First-principles data

Ba2ZnSb2 (Ibam) | r2SCAN+rVV10 | hole effective mass along the b axis 0.48 m0 | hole effective mass along [100] 0.51 m0 | c-axis hole effective mass 0.90 m0
triclinic Ba2Te3 (P-1), p-type carriers | HSE06 + SOC | S at carrier concentration 1e+18 cm⁻³ and T = 300 K 575 uV/K | S at carrier concentration 1e+19 cm⁻³ and T = 300 K 378 uV/K | S at carrier concentration 1e+20 cm⁻³ and T = 300 K 197 uV/K | S at carrier concentration 1e+21 cm⁻³ and T = 300 K 72 uV/K